1. MgCd2ZnTe4 in R3m, No. 160: r2SCAN unit cell volume (hexagonal axes) 796.7 Å³, number of formula units Z 3
2. PbCdF4 in P4/mmm, No. 123: PBEsol unit cell volume (6 atoms) 89.56 Å³, volume per atom 14.93 Å³
3. LuNi4Ga in F-43m, No. 216: optB88-vdW unit cell volume (Z = 4) 322.5 Å³
4. Hf2N in I41/amd: HSE06 unit cell volume (Z = 4) 187.0 Å³, volume per atom 15.58 Å³
5. MoTlOCl4 in C2, No. 5: rVV10 unit cell volume 335.2 Å³, number of formula units Z 2
6. BaTiSi3O9 in P-6c2: BEEF-vdW unit cell volume 387.5 Å³, number of formula units Z 2
7. InGaS2 in P-6m2: MACE-MPA-0+D3(BJ) (machine-learned potential) unit cell volume (8 atoms) 192.7 Å³
8. Sn3Se4Te2 in P-3m1: PBE+D3(BJ) unit cell volume (Z = 1) 242.6 Å³
9. Nb2CSe2 in R-3m, No. 166: r²SCAN+D3(BJ) unit cell volume (hexagonal axes, Z = 3) 259.7 Å³
10. Lu2YC in P63mc: r²SCAN+D4 unit cell volume (Z = 4) 375.5 Å³, volume per atom 23.47 Å³
11. Mg2HgO3 in C2/m, No. 12: r²SCAN+rVV10 unit cell volume 139.3 Å³, number of atoms in the cell 12
12. Sn5SiGe8 in Cm, No. 8: MACE-MPA-0 (machine-learned potential) unit cell volume 753.0 Å³, number of atoms in the cell 28, volume per atom 26.89 Å³
13. double perovskite Ba2YBiO6: r²SCAN+rVV10 unit cell volume (40 atoms) 632.0 Å³
14. Ca2InSi2 in P4/mbm, No. 127: r2SCAN unit cell volume (10 atoms) 231.4 Å³
15. TiRhPtAl in I-4m2, No. 119: r2SCAN unit cell volume (8 atoms) 115.7 Å³
16. BaCaLa2Cu in P4/mmm, No. 123: PBEsol unit cell volume (Z = 1) 186.1 Å³, volume per atom 37.22 Å³